GW (G0W0 from r2SCAN) run on BaHgO2 (P63/mmc, No. 194), start: r²SCAN finished: calculated band gap E_g = 4.50 eV
DFT-r2SCAN run on hexagonal La2O2S (P-3m1), +3% biaxial strain in the (0001) plane finished: calculated band gap E_g = 3.44 eV
DFT-HSE06 run on sodium hydride (F-43m, No. 216) finished: calculated band gap E_g = 4.63 eV
DFT-PBE run on PdPtF6 (R-3, No. 148) finished: calculated band gap E_g = 0.80 eV
r2SCAN+U run on AgCoF3 (C2/m, No. 12) finished: calculated band gap E_g = 1.89 eV
DFT-HSE06 run on scandium(III) bromide (P63/mcm, No. 193) finished: calculated band gap E_g = 3.07 eV; vs experiment: ScBr3 (R-3): optical gap 3.5 eV (p to d band edge, approximate, optical absorption)
DFT-PBEsol run on Na2MgGeO4 (C2/m, No. 12) finished: calculated band gap E_g = 2.80 eV
PBE0 run on wurtzite indium mononitride finished: calculated band gap E_g = 1.27 eV; vs experiment: band gap 0.67 eV
DFT-HSE06 run on RbAgCl2 (Cmcm, No. 63) finished: calculated band gap E_g = 3.68 eV
B3LYP run on B3 beryllium selenide, -1.2% [110] uniaxial strain finished: calculated band gap E_g = 4.02 eV; vs experiment: unstrained BeSe (F-43m): band gap 4.2 eV
evGW0 run on KInIBr3 (Cc, No. 9) finished: calculated band gap E_g = 5.43 eV
DFT-r2SCAN run on NaDyPbSn (P4mm, No. 99) (remark: 4f levels left out) finished: calculated band gap E_g = 0.00 eV
DFT-PBE run on Hg6ZnSeTe6 (R3m), +1% biaxial strain in the (0001) plane finished: calculated band gap E_g = 0.00 eV
DFT (LDA) run on HgZn2S3 (I-4m2, No. 119) finished: calculated band gap E_g = 0.77 eV
HSE06@PBE run on lead bromoiodide (P4/nmm, No. 129) finished: calculated band gap E_g = 2.21 eV
WC run on SnGeTe2 (Pm) (remark: doubtful: the gap is so narrow that the bands may be crossed or inverted) finished: calculated band gap E_g = 0.10 eV